Simulation summary

[LDA] TaRh6In5 (Cmmm): compression modulus = 198 GPa